First-principles data

With r2SCAN, we obtain for Ti4RuSi3 (I4/mcm) a unit cell volume of 470.1 Å³ and a number of atoms in the cell of 32. With LDA, we obtain for hexagonal BeAl (P-6m2) a unit cell volume (Z = 1) of 24.56 Å³ and a volume per atom of 12.28 Å³. With r²SCAN+rVV10, we obtain for monoclinic Rb2GeTeSeS (C2/m) a unit cell volume (24 atoms) of 829.2 Å³ and a volume per atom of 34.55 Å³. Calculations on γ′-TiCo3 with PBEsol yield a unit cell volume (4 atoms) of 44.78 Å³. Calculations on cubic PbO (plumbous oxide) (Fm-3m) with LDA yield a cell volume of 135.0 Å³ and a number of formula units Z of 4. With B3LYP, we obtain for orthorhombic SbSBr (antimony sulfide bromide) (Pnma) (remark: it relaxed far from the starting structure) a unit cell volume (12 atoms) of 451.1 Å³. Calculations on monoclinic TiMo5 (P2/m) with PBEsol yield a volume of the conventional unit cell (Z = 1) of 91.84 Å³. With r²SCAN+U, we obtain for Na2SrNpBr8 (P2/m) a volume of the conventional unit cell (Z = 1) of 419.3 Å³. With r2SCAN, we obtain for tetragonal Ta8In (I4/mmm) a unit cell volume of 331.6 Å³, a number of atoms in the cell of 18 and a volume per atom of 18.42 Å³. With r2SCAN, we obtain for triclinic Li2Mo3S4 (P1) a unit cell volume (18 atoms) of 296.6 Å³ and a volume per atom of 16.48 Å³. With r2SCAN, we obtain for hexagonal Hf6RhPb2 (P-62m) a volume of the conventional unit cell of 193.8 Å³ and a number of atoms in the cell of 9. Calculations on orthorhombic Zr2ReB3 (Cmcm) with r2SCAN yield a unit-cell volume (Z = 4) of 286.6 Å³ and a volume per atom of 11.94 Å³.